First-principles data

trigonal Sc3PdCu8 [P3m1] was studied in r²SCAN, where its energy above the convex hull equals 22 meV per atom, its atomization energy per atom equals 4.24 eV/atom, its density of states at the Fermi level equals 0.62 per eV per atom, its Sommerfeld constant without mass enhancement equals 17.5 mJ/(mol K²) and its crystal density equals 7.35 g/cm³.
Within r²SCAN, rhombohedral NiCu6Au12 [R-3] is found to have an energy above the convex hull of 46 meV per atom, an atomization energy per atom of 3.63 eV/atom, a density of states at the Fermi level of 0.33 per eV per atom, a Sommerfeld constant without mass enhancement of 14.8 mJ/(mol K²), a crystal density of 15.92 g/cm³ and a heat of formation with spin-orbit effects included of -0.011 eV/atom.
Within r²SCAN, La5Pd5Zn2 [C2/m] is found to have an energy above the convex hull of 60 meV per atom, an atomization energy per atom of 4.32 eV/atom, a density of states at the Fermi level of 0.57 per eV per atom, a Sommerfeld constant without mass enhancement of 16.2 mJ/(mol K²) and a crystal density of 7.77 g/cm³.
Mn2PtGa [P4/mmm] was studied in r²SCAN, where its energy above the convex hull equals 0.0 meV per atom, its atomization energy per atom equals 4.28 eV/atom, its density of states at the Fermi level equals 0.39 per eV per atom, its Sommerfeld constant without mass enhancement equals 3.72 mJ/(mol K²), its crystal density equals 10.69 g/cm³ and its heat of formation with spin-orbit effects included equals -0.529 eV/atom.